{"formula": "LuIr₂Ge₂", "sg": "I4/mmm", "xc": "r2SCAN", "unit cell volume [Å³]": 171.7, "number of formula units Z": 2}